Computed values

At the r2SCAN+rVV10 level, monoclinic Rb2KInCl6 (space group P2_1/c) shows a zz component of the Rb electric-field-gradient tensor in its principal axis system of -1.80 ×10²¹ V/m², an asymmetry parameter of the electric field gradient at Rb of 0.11, a modulus of the rubidium nuclear quadrupole coupling e²Qq/h of 5.81 MHz, a max. NQR freq. (Rb) of 2.91 MHz, a zz component of the K electric-field-gradient tensor in its principal axis system of 0.40 ×10²¹ V/m² and an asymmetry parameter of the electric field gradient at K of 0.52.

According to r²SCAN, tetragonal AgAu4 (space group I4/m) has a zz component of the Ag electric-field-gradient tensor in its principal axis system of -0.20 ×10²¹ V/m² and an asymmetry parameter of the electric field gradient at Ag of 0.00.

According to r²SCAN, cubic Ba2CaAuO6 (space group Fm-3m) has a zz component of the Ba electric-field-gradient tensor in its principal axis system of 0.00 ×10²¹ V/m², a zz component of the Ca electric-field-gradient tensor in its principal axis system of 0.00 ×10²¹ V/m², a zz component of the Au electric-field-gradient tensor in its principal axis system of 0.00 ×10²¹ V/m², a zz component of the O electric-field-gradient tensor in its principal axis system of 13.3 ×10²¹ V/m², an asymmetry parameter of the electric field gradient at O of 0.00 and a modulus of the oxygen nuclear quadrupole coupling e²Qq/h of 8.24 MHz.

According to r²SCAN, orthorhombic Sc6Ir5Cu (space group Immm) has a zz component of the Cu electric-field-gradient tensor in its principal axis system of 0.85 ×10²¹ V/m², an asymmetry parameter of the electric field gradient at Cu of 0.02, a modulus of the copper nuclear quadrupole coupling e²Qq/h of 4.54 MHz and a max. NQR freq. (Cu) of 2.27 MHz.

According to r2SCAN+rVV10, BaSnTe2F (space group P4/nmm) has a zz component of the Ba electric-field-gradient tensor in its principal axis system of 5.19 ×10²¹ V/m², an asymmetry parameter of the electric field gradient at Ba of 0.00, a modulus of the barium nuclear quadrupole coupling e²Qq/h of 29.6 MHz, a max. NQR freq. (Ba) of 14.8 MHz, a zz component of the Sn electric-field-gradient tensor in its principal axis system of -15.8 ×10²¹ V/m² and an asymmetry parameter of the electric field gradient at Sn of 0.00.

According to r²SCAN, Hf3Ge (space group P42/n) has a zz component of the Ge electric-field-gradient tensor in its principal axis system of 2.56 ×10²¹ V/m², an asymmetry parameter of the electric field gradient at Ge of 0.58, a modulus of the germanium nuclear quadrupole coupling e²Qq/h of 12.1 MHz and a max. NQR freq. (Ge) of 1.97 MHz.

At the r2SCAN+U+rVV10 level, orthorhombic Mn(OH)Cl (space group Pnma) shows a zz component of the Mn electric-field-gradient tensor in its principal axis system of 3.31 ×10²¹ V/m², an asymmetry parameter of the electric field gradient at Mn of 0.55, a modulus of the manganese nuclear quadrupole coupling e²Qq/h of 26.4 MHz, a max. NQR freq. (Mn) of 7.53 MHz, a zz component of the O electric-field-gradient tensor in its principal axis system of 11.0 ×10²¹ V/m² and an asymmetry parameter of the electric field gradient at O of 0.11.

At the r²SCAN level, orthorhombic MgInSn3 (space group Ama2) shows a zz component of the Mg electric-field-gradient tensor in its principal axis system of -1.48 ×10²¹ V/m², an asymmetry parameter of the electric field gradient at Mg of 0.92, a modulus of the magnesium nuclear quadrupole coupling e²Qq/h of 7.14 MHz, a max. NQR freq. (Mg) of 1.91 MHz, a zz component of the In electric-field-gradient tensor in its principal axis system of 8.45 ×10²¹ V/m² and an asymmetry parameter of the electric field gradient at In of 0.10.

According to r²SCAN, hexagonal MgNi2Sn (space group P6_3/mmc) has a zz component of the Mg electric-field-gradient tensor in its principal axis system of 2.90 ×10²¹ V/m², an asymmetry parameter of the electric field gradient at Mg of 0.00, a modulus of the magnesium nuclear quadrupole coupling e²Qq/h of 14.0 MHz, a max. NQR freq. (Mg) of 4.19 MHz, a zz component of the Ni electric-field-gradient tensor in its principal axis system of -0.88 ×10²¹ V/m² and an asymmetry parameter of the electric field gradient at Ni of 0.00.

According to r²SCAN, tetragonal La4Mg3Ga (space group P4/mmm) has a zz component of the Ga electric-field-gradient tensor in its principal axis system of -3.65 ×10²¹ V/m², an asymmetry parameter of the electric field gradient at Ga of 0.00, a modulus of the gallium nuclear quadrupole coupling e²Qq/h of 15.1 MHz and a max. NQR freq. (Ga) of 7.54 MHz.

At the r²SCAN level, Na3RhO4 (space group P2/c) shows a zz component of the Rh electric-field-gradient tensor in its principal axis system of -4.38 ×10²¹ V/m² and an asymmetry parameter of the electric field gradient at Rh of 0.08.

According to r2SCAN+rVV10, triclinic C24H16Br4Cu2FeN8 (space group P-1) has a zz component of the Cu electric-field-gradient tensor in its principal axis system of 16.0 ×10²¹ V/m², an asymmetry parameter of the electric field gradient at Cu of 0.31, a modulus of the copper nuclear quadrupole coupling e²Qq/h of 85.2 MHz, a max. NQR freq. (Cu) of 43.3 MHz, a zz component of the Fe electric-field-gradient tensor in its principal axis system of 3.91 ×10²¹ V/m² and an asymmetry parameter of the electric field gradient at Fe of 0.54.